Task: estimate the DFT-PBEsol result for hexagonal SrLi9Co2 (No. 191).
Answer: cell volume V 216.7 Å³ and number of atoms in the cell 12